MgHf2In3 [Cmmm], (100) surface, 4.2 Å film
functional: DFT (PBEsol)
surface energy: 1.52 J/m2

titanium [Pm-3n]
functional: mTASK
computed band gap: 0.00 eV
lab value: Ti (P63/mmc): band gap 0 eV (a metal, no gap)